Simulation summary

PBEsol run on RuMo in C2, #5 finished: unit cell volume (12 atoms) = 172.2 Å³
r2SCAN run on TiHfCa₂P₄ in P2/m, #10 finished: unit cell volume = 161.3 Å³, number of formula units Z = 1, volume per atom = 20.16 Å³
MACE-MPA-0 (machine-learned potential) run on NbTaPbBaO₆ in F4̄3m, #216 finished: unit cell volume (Z = 4) = 563.8 Å³, volume per atom = 14.10 Å³
MACE-MPA-0 (machine-learned potential) run on Co₂Ir₂Ru₃ in R3̄m, #166 finished: unit cell volume (hexagonal axes) = 281.0 Å³, number of atoms in the cell = 21, volume per atom = 13.38 Å³
r2SCAN+rVV10 run on SnICl in Pnma, #62 finished: unit cell volume = 379.0 Å³, number of atoms in the cell = 12
r2SCAN run on T2-Al₂MgC₂ finished: cell volume = 56.76 Å³, number of atoms in the cell = 5, volume per atom = 11.35 Å³
r2SCAN+rVV10 run on Sn₂TeSe₃ in P3̄m1, #164 finished: unit cell volume (12 atoms) = 336.5 Å³
r2SCAN run on CuPtLa₃ in C2/m, #12 finished: volume of the unit cell (Z = 4) = 572.4 Å³
r2SCAN run on barite-type CrPbO₄ finished: unit-cell volume = 352.6 Å³, number of atoms in the cell = 24, volume per atom = 14.69 Å³
PET-MAD-S 1.6 (machine-learned potential) run on NbNaO₂ in P6₃/mmc, #194 finished: volume of the unit cell (Z = 2) = 87.58 Å³
r2SCAN run on BaCr2Te4 in P21/m finished: conventional cell volume (14 atoms) = 458.6 Å³, volume per atom = 32.76 Å³
r2SCAN run on Ta₃ScN₄ in P6₃/mmc, #194 finished: volume of the unit cell (Z = 2) = 171.7 Å³
r2SCAN+rVV10 run on HfSe₂S₃ in P2₁/m, #11 finished: unit cell volume (Z = 2) = 280.6 Å³, volume per atom = 23.38 Å³
r2SCAN run on Pt₉Pd₂Co in P4/mmm, #123 finished: cell volume V = 179.3 Å³, number of atoms in the cell = 12, volume per atom = 14.94 Å³
PET-MAD-S 1.6 (machine-learned potential) run on Au₃Na₃Sb₂ in R3̄m, #166 finished: cell volume (hexagonal axes) = 603.9 Å³, number of atoms in the cell = 24, volume per atom = 25.16 Å³
PBEsol run on CaC2-I in I4/mmm finished: conventional cell volume (Z = 2) = 92.34 Å³, volume per atom = 15.39 Å³
PBEsol run on ZnMgO₂ in Cmmm, #65 finished: unit-cell volume = 198.2 Å³, number of formula units Z = 4
Stillinger-Weber (force field) run on Zn₄SeTe₃ in P4̄m2, #115 finished: unit cell volume = 215.6 Å³, number of atoms in the cell = 8, volume per atom = 26.95 Å³
BEEF-vdW run on GeSi6C in P3m1 finished: volume of the conventional unit cell (8 atoms) = 145.6 Å³
r2SCAN run on chrysoberyl (Al₂BeO₄) finished: unit cell volume = 227.6 Å³, number of formula units Z = 4
GFN1-xTB (tight binding) run on zinc blende AlP finished: unit cell volume = 172.0 Å³, number of atoms in the cell = 8, volume per atom = 21.50 Å³
r2SCAN+U+rVV10 run on Fe₂NaBr₈ in P1̄, #2 finished: unit cell volume = 349.2 Å³, number of atoms in the cell = 11
PET-MAD-S 1.6 (machine-learned potential) run on Zn₂C in Fm3̄m, #225 finished: unit cell volume = 135.1 Å³, number of formula units Z = 4
r2SCAN run on La5AgS8 in I-4 finished: volume of the unit cell = 664.3 Å³, number of formula units Z = 2
r2SCAN run on Cs2PbGeI6 in Fm-3m finished: unit cell volume (Z = 4) = 1847 Å³
revPBE run on AgCs₂F₄ in Cmce, #64 finished: unit-cell volume (Z = 4) = 695.5 Å³
r2SCAN run on BaGeF6 in R-3m finished: volume of the conventional unit cell (hexagonal axes) = 331.7 Å³, number of atoms in the cell = 24
r2SCAN run on In₈AuAg₃ in Ibam, #72 finished: cell volume (Z = 4) = 1076 Å³
PBEsol run on AlIn₃Sb₂As₂ in C2, #5 finished: unit-cell volume = 475.6 Å³, number of formula units Z = 2
PET-OMat-S (machine-learned potential) run on Ti3Ag in Pm-3n finished: volume of the unit cell (Z = 2) = 135.6 Å³
PET-OMAD-S (machine-learned potential) run on sudburyite (PdSb) in P6₃/mmc, #194 finished: unit cell volume = 80.68 Å³, number of formula units Z = 2
MACE-MPA-0 (machine-learned potential) run on Ti3SnO8 in C222 finished: conventional cell volume = 297.5 Å³, number of formula units Z = 2